{"formula": "A15 Mo3Sn", "sg": "Pm-3n, No. 223", "xc": "r2SCAN", "conventional cell volume [Å³]": 132.1, "number of atoms in the cell": 8, "volume per atom [Å³]": 16.51}